1. Cs3Rb2CeF9 in P-3m1: r2SCAN unit cell volume (Z = 1) 380.2 Å³, volume per atom 25.35 Å³
2. Ir4Co6NiPtAl4 in Fmmm: PBEsol unit cell volume 792.0 Å³, number of formula units Z 4